Calculated properties

Q: What does DFT-PBEsol give for Sr3SSe2 in P-3m1?
A: The lowest Γ-point phonon frequency excluding acoustic modes (imaginary reported as negative) is 80.17 cm⁻¹, the average ε∞ is 5.223, the isotropic average of the lattice thermal conductivity tensor at 300 K is 7.269 W/(m K), the in-plane (⊥ c) lattice thermal conductivity at 300 K is 7.278 W/(m K), the phonon thermal conductivity along the c-axis at 300 K is 7.251 W/(m K) and the direction-averaged lattice contribution to the thermal conductivity at 300 K with every element isotopically pure is 7.449 W/(m K).

Q: What does DFT-r2SCAN give for U2RuGa8 in P4/mmm?
A: The ruthenium electric field gradient (Vzz) is -3.46 ×10²¹ V/m², the EFG asymmetry (Ru) is 0.00, the absolute value of the nuclear quadrupole coupling constant of ruthenium is 38.4 MHz and the highest zero-field quadrupole resonance frequency of the Ru nuclei is 11.5 MHz.

Task: estimate the PET-OMAD-S (machine-learned potential) result for Pb3Hg3Se5Te in P3m1.
Answer: average volume per atom 34.3 A^3/atom

Task: estimate the BEEF-vdW result for NiAl3 in Pmmm.
Answer: average volume per atom 14.2 A^3/atom

Q: What does DFT-r2SCAN give for LaPd5Si2 in Immm?
A: The 44 component of the elastic stiffness tensor in Voigt notation is 34.2 GPa, the 55 component of the elastic stiffness tensor in Voigt notation is 74.4 GPa and the 66 component of the elastic stiffness tensor in Voigt notation is 55.1 GPa.

Q: What does r²SCAN with HSE06 band edges give for Tm_{Y} in Y4Zr3O12 in P-1 (most favourable growth environment for this defect, position 2i, (x, y, z) = (0.3, 0.13, 0.61))?
A: The formation energy for EF in the middle of the band gap is 0.11 eV.

Q: What does DFT-PBEsol give for Co4Pd4PtRu4 in I4/m (same cell size and shape as Co4Pd4PtNi4)?
A: The average nearest-neighbor distance is 2.523 Å and the mean Ru-site bond distance (CN = 12) is 2.574 Å.

Task: estimate the HSEsol result for tetragonal BaTiO3 in P4mm.
Answer: calculated direct band gap 3.72 eV
As measured, it has a smallest direct gap of 3.05 eV (tetragonal, single crystal, 298 K, from k^2 extrapolation, optical absorption edge).

Q: What does DFT-HSE06 give for Ca3Ga2N4 in I41/acd?
A: The magnetic moment per atom is 0.00 μB per atom.

Q: What does r²SCAN+U give for ZnCoPuO6 in P-31c?
A: The unsigned on-site spin magnetic moment (Pu, w/ SOC) is 1.09 μ_B and the total spin magnetic moment with spin-orbit coupling is 0.95 μB per formula unit.

Task: estimate the DFT-PBEsol result for Hf2ZrN2 in R3m.
Answer: formation energy per atom -1.51 eV per atom

Q: What does DFT-r2SCAN give for Cd2SiAs4 in Pnma?
A: The closest Si–As contact distance is 2.35 Å and the closest Cd–As contact distance is 2.69 Å.

Task: estimate the DFT-HSE06 result for NaBa2CeSe4 in P2/m.
Answer: calculated direct band gap 2.10 eV

Q: What does HSE06+SOC give for the Si0.8125Ge0.15625Sn0.03125/Si heterojunction, (110) orientation, at the in-plane lattice constant of Si?
A: The conduction band discontinuity ΔEc (positive if higher in the second layer) is -0.00319 eV, the valence band discontinuity ΔEv (positive if higher in the first layer) is 0.312 eV, the calculated band gap Eg of the first layer is 0.814 eV and the calculated band gap Eg of the second layer is 1.12 eV.

Q: What does rMS-RPBEl give for Co6NiTa2V2 in P3m1 ((0001) biaxial strain, ε = -4.5%)?
A: The D(E) averaged from about 0.4 eV below to about 0.4 eV above EF is 0.766 states/eV per atom.

Q: What does PBEsol+DMFT give for RhCo3Ni2Ga6 in I4/mmm ((110) biaxial strain, ε∥ = +3%, ε⊥ = 0)?
A: The largest persistent d-electron local moment in the paramagnet is 0.428 μ_B, the maximum instantaneous local moment of a d shell is 1.444 μ_B and the quasiparticle mass enhancement is 1.594.